Within PET-MAD-S 1.6 (machine-learned potential), LaAgAsF (P4/nmm) is found to have a conventional cell volume (Z = 2) of 153.9 Å³. Within r2SCAN, orthorhombic YSn (Cmcm, No. 63) is found to have a unit-cell volume (Z = 4) of 220.3 Å³ and a volume per atom of 27.54 Å³. Within MACE-MPA-0 (machine-learned potential), InGaNAs (Pm) is found to have a cell volume (Z = 4) of 311.4 Å³. Within r2SCAN+rVV10, tetragonal HgCd<sub>4</sub>S<sub>5</sub> (I-4, No. 82) is found to have a conventional cell volume of 502.8 Å³, a number of formula units Z of 2 and a volume per atom of 25.14 Å³. tetragonal HgAl<sub>2</sub>S<sub>4</sub> (I-4, No. 82) was studied in r2SCAN+D4, where its conventional cell volume equals 313.5 Å³ and its number of atoms in the cell equals 14. tetragonal MgYPd<sub>2</sub> (P4/mmm, No. 123) was studied in r2SCAN, where its volume of the unit cell equals 74.89 Å³, its number of formula units Z equals 1 and its volume per atom equals 18.72 Å³. Within LDA, monoclinic BaAs<sub>2</sub>Bi (C2/m, No. 12) is found to have a conventional cell volume of 474.4 Å³ and a number of formula units Z of 4. Within r2SCAN, alpha2-trititanium aluminide is found to have a unit-cell volume of 132.5 Å³, a number of atoms in the cell of 8 and a volume per atom of 16.56 Å³. Within r2SCAN, orthorhombic ruthenium dinitride (Pnnm, No. 58) is found to have a unit cell volume of 53.99 Å³ and a number of atoms in the cell of 6. rhombohedral ordered Si<sub>0.5</sub>Sn<sub>0.5</sub> (R3m, No. 160) was studied in PET-MAD-S 1.6 (machine-learned potential), where its cell volume (hexagonal axes, 30 atoms) equals 812.8 Å³. Within SevenNet-0 (machine-learned potential), rhombohedral MgZnNI (R3m, No. 160) is found to have a unit-cell volume (hexagonal axes) of 216.1 Å³ and a number of formula units Z of 3. Within r2SCAN+rVV10, Fr2EuInI6 (Fm-3m) is found to have a cell volume V of 1916 Å³ and a number of atoms in the cell of 40. Within r2SCAN, orthorhombic TaV<sub>3</sub>Fe<sub>2</sub>B<sub>4</sub> (Amm2, No. 38) is found to have a conventional cell volume of 197.8 Å³ and a number of atoms in the cell of 20. Within r2SCAN, tetragonal Ga<sub>2</sub>SiS (I-42d, No. 122) is found to have a unit cell volume (Z = 4) of 344.3 Å³ and a volume per atom of 21.52 Å³. monoclinic ordered In<sub>0.5</sub>GaAl<sub>0.5</sub>O<sub>3</sub> (Cm, No. 8) was studied in PBE, where its cell volume (20 atoms) equals 229.6 Å³. cubic Pr<sub>3</sub>GeCl<sub>3</sub> (I4<sub>1</sub>32, No. 214) was studied in r2SCAN+rVV10, where its volume of the unit cell (Z = 8) equals 1615 Å³. Within PBE, trigonal In<sub>3</sub>PbAl<sub>8</sub> (P-3m1, No. 164) is found to have a cell volume of 252.9 Å³, a number of atoms in the cell of 12 and a volume per atom of 21.07 Å³. cubic W<sub>3</sub>Mo<sub>5</sub> (Im-3m, No. 229) was studied in PBEsol, where its volume of the conventional unit cell equals 247.3 Å³ and its number of formula units Z equals 2. Within r2SCAN+rVV10, tetragonal Li<sub>6</sub>CS (P4/mmm, No. 123) is found to have a unit cell volume (Z = 1) of 85.60 Å³ and a volume per atom of 10.70 Å³. trigonal Ge<sub>7</sub>Si (P3m1, No. 156) was studied in PET-OMAD-S (machine-learned potential), where its unit-cell volume equals 178.9 Å³ and its number of formula units Z equals 1. rhombohedral Cs<sub>2</sub>Mn<sub>2</sub>V<sub>2</sub>O<sub>9</sub> (R-3m, No. 166) was studied in r2SCAN+U, where its unit cell volume (hexagonal axes, 45 atoms) equals 784.8 Å³ and its volume per atom equals 17.44 Å³. orthorhombic ordered ZnS<sub>0.6</sub>Se<sub>0.4</sub> (Imm2, No. 44) was studied in MACE-MPA-0 (machine-learned potential), where its unit-cell volume (20 atoms) equals 380.7 Å³ and its volume per atom equals 19.03 Å³. rhombohedral Li<sub>4</sub>PdGeTe (R3m, No. 160) was studied in r2SCAN, where its unit cell volume (hexagonal axes) equals 383.9 Å³ and its number of formula units Z equals 3. hexagonal ordered Sc<sub>0.5</sub>Al<sub>0.5</sub>N (P-6m2, No. 187) was studied in LAK, where its unit cell volume equals 47.87 Å³ and its number of atoms in the cell equals 4. monoclinic SnGeS<sub>2</sub> (Pm, No. 6) was studied in optB86b-vdW, where its unit cell volume equals 89.12 Å³, its number of formula units Z equals 1 and its volume per atom equals 22.28 Å³. Within PET-OMat-S (machine-learned potential), monoclinic LiCuGa<sub>2</sub>Se<sub>3</sub>S (Cm, No. 8) is found to have a cell volume (16 atoms) of 353.6 Å³. wurtzite MgSe (P63mc) was studied in PBE, where its unit cell volume equals 107.6 Å³ and its number of atoms in the cell equals 4. Within PBEsol, rhombohedral Ti<sub>3</sub>Mo<sub>2</sub>Si<sub>2</sub>C<sub>7</sub> (R3m, No. 160) is found to have a volume of the conventional unit cell (hexagonal axes, 42 atoms) of 505.5 Å³. Within HSE06, LaNdO3 (P3m1) is found to have a unit-cell volume of 79.35 Å³ and a number of formula units Z of 1. cubic nickel chromite (Fd-3m, No. 227) was studied in PBE, where its volume of the unit cell equals 578.5 Å³ and its number of formula units Z equals 8. LiZnC12 (P6/mmm) was studied in PBE (remark: doubtful: it relaxed to a cell whose proportions differ from the given one's by over 8%), where its volume of the conventional unit cell equals 181.6 Å³ and its number of formula units Z equals 1. Within r2SCAN, Ag3Al2GaSe6 (P31m) is found to have a unit cell volume (12 atoms) of 259.0 Å³ and a volume per atom of 21.58 Å³.